{"formula": "tetragonal ScNiPt4Ga2", "sg": "P4/mmm", "xc": "r2SCAN", "Sc 3d partial density of states at the Fermi level per eV per Sc atom": 0.23, "Ni 3d partial density of states at the Fermi level per eV per Ni atom": 0.92, "Pt 5d partial density of states at the Fermi level per eV per Pt atom": 0.19, "Ga 4s partial density of states at the Fermi level per eV per Ga atom": 0.053, "Ga 4p partial density of states at the Fermi level per eV per Ga atom": 0.25}
{"formula": "cubic Ni3Ir", "sg": "Pm-3m", "xc": "r2SCAN", "Ni 3d partial density of states at the Fermi level per eV per Ni atom": 1.28, "Ir 5d partial density of states at the Fermi level per eV per Ir atom": 1.25}